DFT results

orthorhombic PbIn₄SrTe₂ [Cmcm, orthorhombic]
functional: r²SCAN+rVV10
volume of the conventional unit cell: 995.8 Å³
number of formula units Z: 4